formula & space group & method & lowest optical phonon frequency at Γ (imaginary shown as negative) [1/cm] \\
\hline
1T-SiTe2 & P-3m1 & DFT (LDA) & 83.47 \\